Computed values

formula; symmetry; system; method; remark; result; experiment
trigonal Mg2Na14Te9; P-3, No. 147; Al replacing Mg, in the growth limit that most favours this defect; r2SCAN+rVV10 with HSE06 band edges; further charges may be stable; formation energy with Fermi level in mid gap 0.17 eV; -
Ti2NiH2; I4/mmm; -; HISS; doubtful: it relaxed to a cell whose proportions differ from the given one's by over 8%; lowest optical phonon at the zone centre (negative if imaginary) 40.18 cm⁻¹; -
monoclinic V8ZnMg3O16; C2, No. 5; 600 K; r2SCAN+U; -; "lattice thermal conductivity 11 W/(m K); isotopically pure lattice thermal conductivity 11 W/(m K); lattice thermal conductivity in 100 nm grains 6.3 W/(m K); lattice thermal diffusivity 3.1 mm²/s; isochoric heat capacity 3.57 MJ/(m³ K); heat capacity weighted anharmonic linewidth percent of frequency 1.9"; -
BaNi3(CO3)4; R32; -; r2SCAN+U; -; "gap slope with pressure 33.4 meV/GPa; calculated gap slope with log volume -3.63 eV; calculated least direct gap slope with log volume -3.77 eV; log moment slope with log volume 0.00; hydrostatic bulk modulus 109 GPa"; -
Nb3TiSi2Sn2; P-6m2; -; DFT (r2SCAN); -; calculated band gap 0.00 eV; -
triclinic TaTlH2Cl8; P-1, No. 2; -; r2SCAN+rVV10; -; "electron density of states mass 3.8 m_e; effective density of conduction states at 300 K 1.9e+20 per cm³; distance to the next conduction band 0.01 eV; hole mass 1.2 m_e; hole density of states mass 3.0 m_e; effective density of valence states at 300 K 1.3e+20 per cm³"; -
orthorhombic SnAl2Sb2; Pnma, No. 62; -; HSE06+D3; -; volume 29.2 Å³/atom; -
triclinic HgAgCuSiSeTe3; P1, No. 1; -; PET-OMAD-S (machine-learned potential); -; volume 27.5 Å³/atom; -
orthorhombic SnMgO2; Pmm2, No. 25; two-dimensional crystal, 1-layer-thick film; hybrid DFT (HSE06); doubtful; surface ionization energy 5.00 eV; -
tetragonal AgNi4La2Ge3; P-4m2, No. 115; -; DFT (r2SCAN); -; "interband ε2 (0.5 eV) 70; interband ε2 (0.75 eV) 31; interband ε2 (1 eV) 22; interband ε2 (1.25 eV) 20; interband ε2 (1.5 eV) 17; interband ε2 (2 eV) 18"; -
monoclinic ScY7O12; C2/c, No. 15; hole carriers; HSE06 + spin-orbit coupling; The holes are so heavy that they may hop rather than move in bands, which the calculation assumes; "highest power factor over relaxation time (300 K) 14 ×10¹⁰ W/(m K² s); highest power factor over relaxation time (600 K) 16 ×10¹⁰ W/(m K² s); highest power factor over relaxation time (900 K) 16 ×10¹⁰ W/(m K² s)"; -
Pm-3m CsPbBr3(100) on P-1 Nb2Se9(001); -; -; r2SCAN+rVV10; -; "work of separation 0.221 J/m²; shortest distance across 3.45 Å; interface dipole 0.0844 eV"; -
cubic GaCo2Ge; Fm-3m, No. 225; -; BEEF-vdW; -; magnetic moment 0.31 μB/atom; -
tetragonal Zn4PtY5; P4/mmm, No. 123; -; DFT (r2SCAN); -; "shear modulus 38.8 GPa; Young's modulus 99.0 GPa; Poisson ratio 0.27; density 6.71 g/cm³; hydrostatic bulk modulus 72.8 GPa; universal anisotropy index 0.26"; -
orthorhombic IrNb5Ta6; Immm, No. 71; -; DFT (r2SCAN); -; "interband ε2 (3 eV) 17; interband ε2 (5 eV) 18"; -
tetragonal Ca2ZnN2 (001)/pyrochlore Gd2Ti2O7 (100) heterostructure; -; -; r2SCAN+rVV10 with HSE06 band edges; 4f levels left out; "valence offset (film less substrate) 2.74 eV; conduction offset (film less substrate) -0.153 eV"; -
Ag (001)/TiO2-ended BaTiO3 (001) interface; -; -; r2SCAN+rVV10; -; spacing 2.41 Å; -
monoclinic CeCl2F; C2/c, No. 15; -; r2SCAN+U; -; electron mass (along a) 44 m_e; -
trigonal PtPdSb2; P-3m1, No. 164; -; DFT (PBEsol); doubtful; mean Fermi velocity 7.288 10⁵ m/s; -
amorphous La2O3-TiO2 (molar ratio 41.8:58.2); -; -; r2SCAN+rVV10; "a learned potential made the glass; this method failed its lab check; its conductivities tend to be low"; "Allen-Feldman thermal conductivity at 300 K 0.776 W/(m K); thermal diffusivity at 300 K 0.340 mm²/s"; -
monoclinic PaScNa2Te4; P2/m, No. 10; -; r2SCAN+rVV10; -; "nearest neighbours (Sc–Te) 2.98 Å; nearest neighbours (Pa–Te) 3.09 Å; nearest neighbours (Na–Te) 3.12 Å"; -
tetragonal Al4InAu3Ca2; P-4m2, No. 115; -; DFT (r2SCAN); -; bulk modulus 82 GPa; -
hexagonal MoSe2; P63/mmc, No. 194; -; HSE06+D3; -; calculated band gap 1.12 eV; band gap = 1.1 eV (indirect)
BaScSi; P4/nmm; -; DFT (LDA); -; calculated band gap 0.00 eV; -